Simulation summary

| Formula | Space group | Method | Result |
|---|---|---|---|
| Al₁₂GaY₄ | Im-3m, #229 | r2SCAN meta-GGA | elastic constant C11 91.8 GPa; elastic constant C12 64.5 GPa; elastic constant C44 41.7 GPa |
| Sn5TeSe5 | C2/m | r2SCAN+rVV10 | elastic constant C46 -0.2 GPa |
| GaScO₃ | P6₃cm, #185 | r2SCAN meta-GGA | elastic constant C11 295 GPa; elastic constant C12 149 GPa; elastic constant C13 142 GPa; elastic constant C33 324 GPa; elastic constant C44 119 GPa |
| GaAu₄Sr₂Ge₃ | P-4m2, #115 | r2SCAN meta-GGA | elastic constant C11 123 GPa; elastic constant C12 42.3 GPa; elastic constant C13 69.4 GPa; elastic constant C33 121 GPa; elastic constant C44 32.8 GPa; elastic constant C66 20.4 GPa |